CsKBr2F2 (No. 107) by r2SCAN+SOC → spin splitting of the valence band 0.00 meV, magnitude of the conduction-band spin splitting 0.00 meV
K3NaBe2H8 (P-3m1) by r2SCAN+SOC → spin splitting of the valence band 0.00 meV, valence-band spin-splitting constant 0.00 eV Å, magnitude of the conduction-band spin splitting 0.00 meV, conduction-band spin-splitting coefficient α 0.00 eV Å
C16H14N4O3S (No. 2) by r2SCAN+SOC → spin splitting of the valence band 0.00 meV, valence-band spin-splitting constant 0.00 eV Å, magnitude of the conduction-band spin splitting 0.00 meV, conduction-band spin-splitting coefficient α 0.00 eV Å
Li4BeCl6 (No. 9) by r2SCAN+SOC → spin splitting of the valence band 0.00 meV, magnitude of the conduction-band spin splitting 0.00 meV
Na6ZnO4 (No. 186) by r2SCAN+SOC → spin splitting of the valence band 0.00 meV, magnitude of the conduction-band spin splitting 0.00 meV
CsZnH3 (No. 14) by r2SCAN+SOC → spin splitting of the valence band 0.00 meV, valence-band spin-splitting constant 0.00 eV Å, magnitude of the conduction-band spin splitting 0.00 meV, conduction-band spin-splitting coefficient α 0.00 eV Å
RbAl3P6O20 (No. 20) by r2SCAN+SOC → spin splitting of the valence band 0.00 meV, magnitude of the conduction-band spin splitting 0.00 meV
C12H10Na2O6P2 (No. 15) by r2SCAN+SOC → spin splitting of the valence band 0.00 meV, valence-band spin-splitting constant 0.00 eV Å, magnitude of the conduction-band spin splitting 0.00 meV, conduction-band spin-splitting coefficient α 0.00 eV Å
CsCl-type SrO by r2SCAN+SOC → spin splitting of the valence band 0.00 meV, valence-band spin-splitting constant 0.00 eV Å, magnitude of the conduction-band spin splitting 0.00 meV, conduction-band spin-splitting coefficient α 0.00 eV Å
YPO4 (Cmcm) by r2SCAN+SOC → spin splitting of the valence band 0.00 meV, valence-band spin-splitting constant 0.00 eV Å, magnitude of the conduction-band spin splitting 0.00 meV, conduction-band spin-splitting coefficient α 0.00 eV Å
Cs2NaYAt6 (Fm-3m) by r2SCAN+SOC → spin splitting of the valence band 0.00 meV, valence-band spin-splitting constant 0.00 eV Å, magnitude of the conduction-band spin splitting 0.00 meV, conduction-band spin-splitting coefficient α 0.00 eV Å
SiPF (R3m) by r2SCAN+SOC → spin splitting of the valence band 0.00 meV, magnitude of the conduction-band spin splitting 0.00 meV
C14H20O2 (No. 14) by r2SCAN+SOC → spin splitting of the valence band 0.00 meV, valence-band spin-splitting constant 0.00 eV Å, magnitude of the conduction-band spin splitting 0.00 meV, conduction-band spin-splitting coefficient α 0.00 eV Å
CsRbCa2Bi2 (No. 99) by r2SCAN+SOC → spin splitting of the valence band 0.00 meV, magnitude of the conduction-band spin splitting 0.00 meV, conduction-band spin-splitting coefficient α 0.21 eV Å
Li2PbGeSe2S2 (No. 5) by r2SCAN+SOC → spin splitting of the valence band 30 meV, valence-band spin-splitting constant 0.15 eV Å, magnitude of the conduction-band spin splitting 760 meV
Y2BeO4 (No. 62) by r2SCAN+SOC → spin splitting of the valence band 0.00 meV, valence-band spin-splitting constant 0.00 eV Å, magnitude of the conduction-band spin splitting 0.00 meV, conduction-band spin-splitting coefficient α 0.00 eV Å